Calculated properties

1. ScAlO3 (scandium aluminate) (R32, rhombohedral): GGA-PBEsol volume of the conventional unit cell (hexagonal axes, 30 atoms) 300.9 Å³
2. Mn2Fe5Ni (P4mm, tetragonal): MACE-MPA-0 (machine-learned potential) volume of the conventional unit cell (8 atoms) 93.86 Å³
3. HfTiSi (I4/mmm): MACE-MPA-0 (machine-learned potential) volume of the conventional unit cell (12 atoms) 207.0 Å³
4. PbGe5Se8 (C2/m, monoclinic): rVV10 volume of the conventional unit cell 688.7 Å³, number of formula units Z 2, volume per atom 24.60 Å³
5. Sr3Mn2Sb2Te2 (R3m, rhombohedral): r2SCAN meta-GGA volume of the conventional unit cell (hexagonal axes, Z = 3) 880.5 Å³
6. CaPt2P2 (I4/mmm, tetragonal): r2SCAN+rVV10 volume of the conventional unit cell 167.5 Å³, number of atoms in the cell 10
7. KB5C (P4mm, tetragonal): GGA-PBE volume of the conventional unit cell (7 atoms) 70.70 Å³
8. Ca2Ni3CuSi2 (P3m1, trigonal): PET-OMat-S (machine-learned potential) volume of the conventional unit cell 137.3 Å³, number of atoms in the cell 8
9. TaTeS (P2_1/m, monoclinic): r2SCAN+rVV10 volume of the conventional unit cell 140.0 Å³, number of atoms in the cell 6, volume per atom 23.34 Å³
10. TaWSe5 (C2/c, monoclinic): GAM volume of the conventional unit cell 726.1 Å³, number of formula units Z 4
11. Zr2Co3Ga (P6_3/mmc, hexagonal): GGA-PBE volume of the conventional unit cell (Z = 2) 172.8 Å³
12. ZrCu2Zn (Fm-3m, cubic): DFT-LDA volume of the conventional unit cell 221.4 Å³, number of formula units Z 4
13. RhCo3Ni2 (P3m1, trigonal): SevenNet-l3i5 (machine-learned potential) volume of the conventional unit cell (Z = 1) 69.89 Å³
14. Y3PdLi2 (P4/mmm, tetragonal): BEEF-vdW volume of the conventional unit cell (Z = 1) 144.6 Å³, volume per atom 24.09 Å³
15. K2AgSb (Cmcm, orthorhombic): r2SCAN meta-GGA volume of the conventional unit cell (16 atoms) 547.4 Å³
16. La2PtGa (P4/mmm, tetragonal): WC volume of the conventional unit cell (4 atoms) 98.94 Å³
17. PbSnSSe (Cm): PET-OMat-S (machine-learned potential) volume of the conventional unit cell 452.9 Å³, number of formula units Z 4
18. ZrMoN2 (R-3m, rhombohedral): GGA-PBE volume of the conventional unit cell (hexagonal axes) 133.4 Å³, number of atoms in the cell 12, volume per atom 11.12 Å³
19. Lu4ScGaAl2O12 (R3, rhombohedral): GGA-PBEsol volume of the conventional unit cell (hexagonal axes, 60 atoms) 686.0 Å³
20. Si2CO6 (C222, orthorhombic): GGA-PBE volume of the conventional unit cell 212.8 Å³, number of atoms in the cell 18
21. hexagonal diamond Si (P63/mmc): SCC-DFTB (tight binding) volume of the conventional unit cell (4 atoms) 81.47 Å³, volume per atom 20.37 Å³
22. YPtAs (F-43m): GGA-PBEsol volume of the conventional unit cell 254.4 Å³, number of atoms in the cell 12, volume per atom 21.20 Å³
23. La2NiTe6 (Amm2): r2SCAN meta-GGA volume of the conventional unit cell (Z = 2) 538.7 Å³
24. Mg3F2Br4 (I4/mmm): PET-MAD-S 1.6 (machine-learned potential) volume of the conventional unit cell (18 atoms) 456.7 Å³
25. ordered Ta1.5Nb0.5S5 (Pmm2, orthorhombic): GGA-PBEsol volume of the conventional unit cell (14 atoms) 335.6 Å³, volume per atom 23.97 Å³
26. Sn2GeC5 (P3m1, trigonal): HSE06 hybrid DFT volume of the conventional unit cell (Z = 1) 99.67 Å³
27. AgCuCdSiSe4 (I-4, tetragonal): GGA-PBEsol volume of the conventional unit cell 373.7 Å³, number of atoms in the cell 16
28. Cd2Pb2AsP2Sb (C2): SCAN+rVV10 volume of the conventional unit cell 467.8 Å³, number of formula units Z 2
29. ordered LaCd3Si0.5Ge0.5 (Amm2, orthorhombic): PET-OMat-S (machine-learned potential) volume of the conventional unit cell (20 atoms) 485.3 Å³
30. LaMgSn (I4/mmm, tetragonal): r2SCAN meta-GGA volume of the conventional unit cell 347.9 Å³, number of formula units Z 4
31. AlInSe2 (Cm): GGA-PBEsol volume of the conventional unit cell 180.5 Å³, number of atoms in the cell 8, volume per atom 22.56 Å³
32. W2RuB2 (P4/mbm, tetragonal): SevenNet-0 (machine-learned potential) volume of the conventional unit cell (Z = 2) 113.4 Å³, volume per atom 11.34 Å³